| compound | symmetry | system | theory | remark | result |
|---|---|---|---|---|---|
| AlN (aluminium nitride) | - | vacancy–Ca defect pair (VN–CaAl) | PBE0 | - | (+2/+1) charge transition level above the VBM 1.89 eV; (+1/0) charge transition level above the VBM 2.14 eV; acceptor ionization energy (0/−1) 4.99 eV; (−1/−2) charge transition level above the VBM 5.61 eV |
| MgGeN₂ (magnesium germanium nitride) | Cm | C on the N site (CN), Wyck. 2a, frac. coords. 0.2 0 0.09 | HSE06 hybrid DFT | - | acceptor ionization energy (0/−1) 1.17 eV; (0/−1) charge transition level below the CBM 1.59 eV |
| cinnabar (mercury(II) sulfide) | P3₂21 | Dy on the Hg site (DyHg) | HSE06 hybrid DFT | 4f levels left out | (+1/−1) charge transition level above the VBM 2.15 eV; (+1/−1) charge transition level below the CBM 0.15 eV |
| rutile tin(IV) oxide | P4₂/mnm | missing O atom (VO) | PBE0 | - | (+2/+1) charge transition level above the VBM 2.81 eV; (+1/0) charge transition level above the VBM 2.86 eV |
| TiHf₃O₈ | I4̄2m | Ni on the Hf site (NiHf), Wyckoff 4d, x = 0, y = 0.5, z = 0.25 | r2SCAN with HSE06 band edges | - | (+3/0) charge transition level above the VBM 1.07 eV; (+3/0) charge transition level below the CBM 4.09 eV; acceptor ionization energy (0/−1) 1.19 eV; (0/−1) charge transition level below the CBM 3.96 eV; (−1/−2) charge transition level above the VBM 2.06 eV; (−1/−2) charge transition level below the CBM 3.10 eV |
| m-zirconium(IV) oxide | - | N–Ge defect pair (NO–GeZr) | HSE06 hybrid DFT | - | (+4/+3) charge transition level above the VBM 1.06 eV; (+4/+3) charge transition level below the CBM 4.15 eV; (+3/+1) charge transition level above the VBM 2.11 eV; (+3/+1) charge transition level below the CBM 3.10 eV; (+1/−1) charge transition level above the VBM 2.19 eV; (+1/−1) charge transition level below the CBM 3.02 eV |
| BN | F-43m | C on B's site next to a vacancy of B | r2SCAN meta-GGA | - | (+1/0) charge transition level above the VBM 0.60 eV; acceptor ionization energy (0/−1) 1.76 eV; (−1/−2) charge transition level above the VBM 2.53 eV |
| BiLaBa₂O₆ | C2/m | missing O atom (VO), on the 4i (0.27, 0, 0.19) site | HSE06 hybrid DFT | further charges may be stable | (+2/0) charge transition level above the VBM 2.11 eV; (+2/0) charge transition level below the CBM 1.39 eV |
| Sn₆SiO₈ | F4̄3m | missing O atom (VO), Wyckoff position 16e at (0.9, 0.9, 0.9) | HSE06 hybrid DFT | further charges may be stable; The perfect crystal gains by a distortion that a defect or a carrier set off in another calculation, so it is probably unstable at 0 K, and these numbers are for the undistorted form | (+2/+1) charge transition level above the VBM 0.80 eV; (+2/+1) charge transition level below the CBM 1.41 eV; (+1/0) charge transition level above the VBM 0.86 eV; donor ionization energy (+1/0) 1.34 eV; (0/−2) charge transition level above the VBM 2.00 eV; (0/−2) charge transition level below the CBM 0.20 eV |
| sodalite-type Mg₄P₆N₁₂S | - | S self-interstitial (Sᵢ) | DD-RSH-CAM | - | (+3/+2) charge transition level above the VBM 0.49 eV; (+3/+2) charge transition level below the CBM 7.07 eV; (+2/+1) charge transition level above the VBM 0.49 eV; (+2/+1) charge transition level below the CBM 7.07 eV; (+1/0) charge transition level above the VBM 1.78 eV; donor ionization energy (+1/0) 5.78 eV |
| BeZn₃O₄ | Pmn2₁ | missing Zn atom (VZn), Wyck. 2a, frac. coords. 0 0.15 0 | HSE06 hybrid DFT | - | acceptor ionization energy (0/−1) 0.70 eV; (0/−1) charge transition level below the CBM 2.79 eV; (−1/−2) charge transition level above the VBM 1.27 eV; (−1/−2) charge transition level below the CBM 2.22 eV |
| GaLaOS₂ | Pbcm | O-on-S antisite (OS), Wyckoff 4d, x = 0.34, y = 0.51, z = 0.25 | r2SCAN with HSE06 band edges | - | (0/−2) charge transition level above the VBM 2.62 eV; (0/−2) charge transition level below the CBM 0.42 eV |
| GaN (gallium mononitride) | - | Mg–Mg defect pair (MgGa–MgGa) | r2SCAN meta-GGA | - | (−1/−2) charge transition level above the VBM 0.51 eV |
| low quartz (silicon(IV) oxide) | - | Cu–Al defect pair (Cuᵢ–Al_Si) | r2SCAN meta-GGA | the host may rearrange around Al_Si–Cu_i(-2) | (0/−2) charge transition level above the VBM 5.86 eV |
| amorphous hafnium-silicon-oxygen (16.7 at.% Hf, 16.7 at.% Si and 66.7 at.% O) | - | Mn on the Si site (MnSi), site-averaged | HSE06 hybrid DFT | this method failed its lab check; a learned potential made the glass | (+1/0) charge transition level above the VBM 1.10 eV; donor ionization energy (+1/0) 4.84 eV; acceptor ionization energy (0/−1) 2.07 eV; (0/−1) charge transition level below the CBM 3.87 eV; (−1/−2) charge transition level above the VBM 3.47 eV; (−1/−2) charge transition level below the CBM 2.47 eV |
| Si (elemental silicon) | - | Sb–vacancy pair (E center) (VSi–SbSi) | HSE06 hybrid DFT | - | (+1/0) charge transition level above the VBM 0.19 eV; donor ionization energy (+1/0) 0.95 eV; acceptor ionization energy (0/−1) 0.77 eV; (0/−1) charge transition level below the CBM 0.37 eV; (−1/−2) charge transition level above the VBM 1.12 eV; (−1/−2) charge transition level below the CBM 0.02 eV |
| GaZnAgTe₃ | Cm | Si on the Ga site (SiGa) | HSE06 hybrid DFT | - | (+1/0) charge transition level above the VBM 0.96 eV; donor ionization energy (+1/0) 0.01 eV |
| Ga₃ScN₄ | Cm | C on the N site (CN), Wyck. 2a, frac. coords. 0.31 0 0.3 | r2SCAN with HSE06 band edges | - | (+3/0) charge transition level above the VBM 0.86 eV; (+3/0) charge transition level below the CBM 2.53 eV; acceptor ionization energy (0/−1) 1.16 eV; (0/−1) charge transition level below the CBM 2.22 eV |
| YSi3N5 | P212121 | O on N's site, site 4a at 0.18 0.7 0.7 | HSE06 hybrid DFT | - | (+1/−1) charge transition level above the VBM 4.02 eV; (+1/−1) charge transition level below the CBM 1.13 eV |
| amorphous titanium-oxygen (33.3 at.% Ti and 66.7 at.% O) | - | W on the Ti site (WTi), site-averaged | HSE06 hybrid DFT | this method failed its lab check; a learned potential made the glass; the carrier often lies away from the defect | acceptor ionization energy (0/−1) 3.51 eV; (0/−1) charge transition level below the CBM 0.73 eV; (+1/−1) charge transition level above the VBM 3.58 eV; (+1/−1) charge transition level below the CBM 0.66 eV |
| CdZn3S4 | P-43m | Cd vacancy | r2SCAN with HSE06 band edges | further charges may be stable | (+3/+2) charge transition level above the VBM 0.02 eV; (+3/+2) charge transition level below the CBM 2.92 eV; (+2/0) charge transition level above the VBM 0.60 eV; (+2/0) charge transition level below the CBM 2.34 eV; (−1/−2) charge transition level above the VBM 1.29 eV; (−1/−2) charge transition level below the CBM 1.65 eV |
| MoS₂ (moly disulfide) | P6₃/mmc | Ta on the Mo site (TaMo) | HSE06 hybrid DFT | The perfect crystal gains by a distortion that a defect or a carrier set off in another calculation, so it is probably unstable at 0 K, and these numbers are for the undistorted form | acceptor ionization energy (0/−1) 0.44 eV; (0/−1) charge transition level below the CBM 1.30 eV |
| AlZn₂CuSe₄ | I4̄2m | Pm on the Cu site (PmCu) | r2SCAN with HSE06 band edges | 4f levels left out | (+2/+1) charge transition level above the VBM 1.71 eV; (+2/+1) charge transition level below the CBM 0.53 eV |
| orthorhombic zinc monoantimonide | - | Sn on the Sb site (SnSb) | DD-RSH-CAM | - | acceptor ionization energy (0/−1) 0.00 eV; (0/−1) charge transition level below the CBM 0.58 eV |
| Ba2GaNbO6 | Fm-3m | F on O's site | r2SCAN with HSE06 band edges | further charges may be stable | (+1/0) charge transition level above the VBM 3.90 eV |
| CuCsS₄ | P2₁2₁2₁ | F on the S site (FS), Wyck. 4a, frac. coords. 0.18 0.9 0.1 | HSE06 hybrid DFT | - | (+1/0) charge transition level above the VBM 0.31 eV; donor ionization energy (+1/0) 2.54 eV; acceptor ionization energy (0/−1) 1.29 eV; (0/−1) charge transition level below the CBM 1.56 eV |
| ZnPdF6 | R-3 | S on F's site | r2SCAN with HSE06 band edges | further charges may be stable | (+2/+1) charge transition level above the VBM 1.33 eV; (+2/+1) charge transition level below the CBM 2.53 eV; (+1/0) charge transition level above the VBM 1.84 eV; donor ionization energy (+1/0) 2.03 eV |
| half-Heusler CoHfSb | - | missing Hf atom (VHf) | r2SCAN with HSE06 band edges | - | (−1/−2) charge transition level above the VBM 1.11 eV; (−1/−2) charge transition level below the CBM 0.36 eV; (−2/−3) charge transition level above the VBM 1.14 eV; (−2/−3) charge transition level below the CBM 0.34 eV; (−3/−4) charge transition level above the VBM 1.28 eV; (−3/−4) charge transition level below the CBM 0.19 eV |
| AgBaSb | P6₃/mmc | H interstitial (Hᵢ) | DD-RSH-CAM | - | acceptor ionization energy (0/−1) 0.00 eV; (0/−1) charge transition level below the CBM 0.43 eV |
| Pr₂O₂Te (praseodymium oxytelluride) | I4/mmm | H interstitial (Hᵢ) | r2SCAN with HSE06 band edges | 4f levels left out | (+1/−1) charge transition level above the VBM 0.98 eV; (+1/−1) charge transition level below the CBM 1.38 eV |
| CuYTeS | P2₁/c | F on the S site (FS) | HSE06 hybrid DFT | - | (+1/0) charge transition level above the VBM 1.13 eV; donor ionization energy (+1/0) 0.00 eV |
| sapphire (aluminum(III) oxide) | - | Cu–N defect pair (Cuᵢ–N_O) | PBE0 | the host may rearrange around N_O–Cu_i(-2) | (0/−2) charge transition level above the VBM 8.01 eV |